DFT results

Q: What does r2SCAN+rVV10 give for orthorhombic Be2LiNaN2 (space group Aea2, no. 41)?
A: The volume of the conventional unit cell is 255.8 Å³ and the number of atoms in the cell is 24.

Q: What does GGA-PBEsol give for cubic calcium titanate (space group Pm-3m, no. 221)?
A: The volume of the conventional unit cell (5 atoms) is 56.82 Å³ and the volume per atom is 11.36 Å³.